the Mg(0001)/Mg-terminated aluminium diboride-type MgB2(0001) interface was studied in r²SCAN+rVV10, where its W_sep equals 1.50 J m-2, its work of adhesion Wad (at most 2γ_metal) equals 1.33 J m-2, its contact angle equals 0 ° and its equilibrium interface separation deq equals 2.72 Å.

Sc6Sb2Te3Se (space group C2/m) was studied in DFT-r2SCAN, where its 46 component of the elastic stiffness tensor in Voigt notation equals -9.8 GPa.

TlHg3Se2 (space group C2/m) was studied in r²SCAN+rVV10, where its ⟨q_Bader⟩(Tl) equals 0.57 e, its ⟨q_Bader⟩(Hg) equals 0.21 e and its ⟨q_Bader⟩(Se) equals -0.60 e.

CdS(10-10) (P63mc)/CdZnTe2(100) (P-4m2) [zincblende (110)] was studied in r²SCAN+rVV10 with HSE06 band edges, where its VBO (CdS − CdZnTe2) equals -1.06 eV and its CBO (CdS − CdZnTe2) equals -0.396 eV.

Within DD-r²SCANH with spin-orbit coupling, Zn2P2S6 (zinc phosphorus trisulfide) (space group C2/m) is found to have a calculated electronic band gap of 3.63 eV. Experiment gives it an optical gap of 3.4 eV.

LaPd2Ag3 (space group P6/mmm) was studied in DFT-r2SCAN, where its imaginary part of the interband dielectric function at 3 eV equals 12 and its imaginary part of the interband dielectric function at 5 eV equals 5.7.

Within DFT-r2SCAN, Sc2Mg3Zr3 (space group Amm2) is found to have a maximum spin moment within an atomic sphere of 0.25 μB.

Within DFT-PBEsol, Ru2AgGa4 (space group I4/mmm) (remark: without LO-TO splitting) is found to have a highest-frequency Γ mode without LO–TO splitting of 256 cm-1.